| crystal | space group | theory | free path beyond which half of the heat is carried at 300 K by the Boltzmann equation in HSE06 [nm] | share of the heat-carrying phonons' scattering that is by four-phonon collisions at 300 K by the Boltzmann equation in HSE06 [%] |
|---|---|---|---|---|
| TiGd2O5 | No. 62 | HSE06 | 67.2 | 3.6 |